Calculated properties

Formula; Space group; Theory; Remark; Result
Hf2ZrPt4Sb4; I-42m; HSE06+SOC; -; undoped carriers of each sign (900 K) 3.1e+16 per cm³
SnO; Cmce, no. 64; r2SCAN+SOC; -; undoped carriers of each sign (900 K) 4.6e+15 per cm³
Cu2BeSiSe4; I-42m, no. 121; r2SCAN+SOC; The undoped crystal's own electrons and holes change the coefficient by 10 μV/K or more up to 10¹⁸ per cm³ at 900 K, and the second set's often at heavier doping and lower temperature too. Those values hang on the gap, and on giving electrons and holes the same relaxation time. r2SCAN usually makes a gap too narrow. HSE06 gives these bands a gap of 1.63 eV; "undoped carriers of each sign (600 K) 5.7e+15 per cm³; undoped carriers of each sign (900 K) 3e+17 per cm³"
PdV2O6; C2/c, no. 15; r2SCAN+SOC; The undoped crystal's own electrons and holes change the coefficient by 10 μV/K or more up to 10¹⁸ per cm³ at 600 K and up to 10¹⁹ at 900 K, and the second set's often at heavier doping and lower temperature too. Those values hang on the gap, and on giving electrons and holes the same relaxation time. r2SCAN usually makes a gap too narrow. HSE06 gives these bands a gap of 1.99 eV; "undoped carriers of each sign (600 K) 1.9e+17 per cm³; undoped carriers of each sign (900 K) 4.9e+18 per cm³"